First-principles data

At the r²SCAN level, CaNiAl4 (Pmma, no. 51) shows a states at the Fermi level of 0.22 per eV per atom.
At the r²SCAN level, MgTiN2 (Pnma) shows a density of 3.64 g/cm³, an energy above competing phases of 36 meV/atom and a cohesive energy of 5.52 eV/atom.
According to r²SCAN+U, NaIn2UCl6 (R3) has an electron density of states mass of 1.7 m_e, an effective density of conduction states at 300 K of 5.5e+19 per cm³, a distance to the next conduction band of its spin of 0.19 eV, a distance to the conduction bottom of the other spin of 0.04 eV, a hole density of states mass of 22 m_e and an effective density of valence states at 300 K of 2.5e+21 per cm³.
At the r²SCAN+U+rVV10 shifted to the HSE06 gap level, Sn2VCl6 (P21/c, no. 14) shows an onset of direct absorption at 1 per μm of 3.11 eV, a computed onset above band gap of 0.20 eV, an onset of direct absorption at 10 per μm of 4.56 eV, a direct absorption at 589 nm of 0.00 per μm and an efficiency of an ideal solar cell 0.5 μm thick by direct absorption of 3.6 %.
At the r²SCAN level, Mg3In12Sn (P4/mmm) shows a states at Fermi level with spin-orbit coupling of 0.40 per eV per atom.
According to r²SCAN+SOC, HfZr3S8 (R-3m, no. 166) (remark: The undoped crystal's own electrons and holes change the coefficient by 10 μV/K or more up to 10¹⁸ per cm³ at 900 K, and the second set's often at heavier doping and lower temperature too. Those values hang on the gap, and on giving electrons and holes the same relaxation time. r2SCAN usually makes a gap too narrow. HSE06 gives these bands a gap of 1.60 eV) has a undoped Seebeck coefficient (a, 600 K) of -569 μV/K, a undoped Seebeck coefficient (a, 900 K) of -337 μV/K, a undoped Seebeck coefficient (c, 600 K) of 370 μV/K and a undoped Seebeck coefficient (c, 900 K) of 235 μV/K.
At the r²SCAN+rVV10 level, a hexagonal AuSn(10-11)/rhombohedral KPrTe2(10-14) stack shows a shortest distance across of 2.73 Å and an interface dipole of 0.91 eV.
At the HSE06 level, AlAmO3 (I4/mcm, no. 140) shows a computed band gap of 2.47 eV.
At the r²SCAN level, SrPt3Ge2 (P6/mmm, no. 191) shows a resistivity times mean free path along worst axis of 14.8 ×10⁻¹⁶ Ω m².
At the HSE06 level, Ga4Al4P5As3 (Pmm2, no. 25) shows a computed smallest direct gap of 2.213 eV and a median energy of the optical transitions of 5.309 eV.
According to r²SCAN, MgPtCuAu (Pmmm) has an energy of formation of -0.49 eV per atom.
According to r²SCAN, Ba2(NO3)(OH)3 (P-62m, no. 189) has an energy above hull of 0.0 meV/atom, a cohesive energy of 4.41 eV/atom and a density of 4.05 g/cm³.
At the r²SCAN level, MgIr3(SO4)6 (R3) shows a hydrostatic bulk modulus of 67.1 GPa.
According to r²SCAN, Zr2TiN3 (Immm, no. 71) has a colour CIELAB (L*) of 89, a colour CIELAB (a*) of -2, a colour CIELAB (b*) of 23 and a colour CIELAB (C*) of 23.
At the r²SCAN level, K2LiAlH6 (R-3m, no. 166) shows a vibrational free energy (50 K) of 123 meV/atom, a vibrational free energy (100 K) of 121 meV/atom, a vibrational free energy (200 K) of 115 meV/atom, a vibrational free energy (298 K) of 103 meV/atom, a vibrational free energy (600 K) of 41 meV/atom and a vibrational free energy (1000 K) of -87 meV/atom.
At the r²SCAN level, ZrPd8 (I4/mmm) shows a wavelength (dip in reflectance) of 460 nm and a reflectance (dip in reflectance) of 53 %.
According to HSE06, GdSc4 (I4/mmm, no. 139) has a computed band gap of 0.00 eV.
At the r²SCAN level, Sc4FeCu (P4/mmm, no. 123) shows a mean field temperature of 1250 K and a Curie Weiss temperature of 1240 K.
At the r²SCAN+rVV10 with HSE06 band edges level, Bi(0001)/CaMoO4(112) shows an electron barrier of 0.60 eV.
At the r²SCAN level, YCrOTe2 (C2/m, no. 12) shows a rms displacement along one axis at 0 K (Y) of 0.040 Å, a rms displacement along one axis at 0 K (Cr) of 0.044 Å, a rms displacement along one axis at 0 K (O) of 0.056 Å and a rms displacement along one axis at 0 K (Te) of 0.038 Å.
According to r²SCAN, Zr3GaO (Cmcm, no. 63) has a bulk modulus of 153 GPa.
At the r²SCAN level, Hg3Al2Se6 (R3, no. 146) shows a density of 6.13 g/cm³, an energy above competing phases of 42 meV/atom and a cohesive energy of 2.74 eV/atom.
At the r²SCAN level, Y6Ru4ZnCd (P4/mmm, no. 123) (at 2 GPa) shows a change in volume of -2.230 %.
According to mBJ, Al3AsSb2 (Pmm2, no. 25) (on the lattice of Ga3AsSb2) has a computed band gap of 1.31 eV.
At the rVV10 level, a 2D sheet of LiTlCl4 (C2/m, no. 12) (1 layer) shows a cleavage energy of 0.23 J/m².
According to PBEsol, Mn2CoSn3 (Cmmm, no. 65) has a plasma energy (carriers by spin, majority) of 3.3 eV, a states at Fermi level (carriers by spin, majority) of 0.15 per eV per atom, an electron phonon coupling lambda (carriers by spin, majority) of 0.16, a transport electron phonon coupling (carriers by spin, majority) of 0.17, a plasma energy (carriers by spin, minority) of 2.0 eV and a states at Fermi level (carriers by spin, minority) of 0.56 per eV per atom.
At the r²SCAN level, Cu8C (Fm-3m) shows a density of 8.59 g/cm³, a cohesive energy of 4.04 eV/atom and a states at Fermi level of 0.321 per eV per atom.
At the r²SCAN and r²SCAN+rVV10 level, InPSe2S2 (C2, no. 5) (remark: signs depend on the cell's orientation) shows a Pockels coefficient (r43) of 4.16 pm/V and a Pockels coefficient (r22) of -0.93 pm/V.
At the r²SCAN+U level, α-cobalt metavanadate shows a distance to the next valence band of its spin of 0.06 eV.
According to r²SCANh, Ag (Fm-3m) has an elastic constant C33 of 119 GPa, an elastic constant C44 of 44.4 GPa and an elastic constant C66 of 44.4 GPa. Measurements on it find a C44 of 45.3 GPa (single crystal, 298 K).
At the r²SCAN level, NbCoRuIn (F-43m) shows an electrons per atom (filled shells, Nb 4d) of 4.1, a band centre from the Fermi level (filled shells, Nb 4d) of -2.87 eV, an electrons per atom (filled shells, Co 3d) of 7.8, a band centre from the Fermi level (filled shells, Co 3d) of -2.35 eV, an electrons per atom (filled shells, Ru 4d) of 7.4 and a band centre from the Fermi level (filled shells, Ru 4d) of -2.51 eV.
According to r²SCAN+U, CaW2O6 (P1) has a shear modulus of 86.8 GPa, a Young's modulus of 221 GPa, a Poisson ratio of 0.27, a density of 7.36 g/cm³, a hydrostatic bulk modulus of 163 GPa and a universal anisotropy index of 0.97.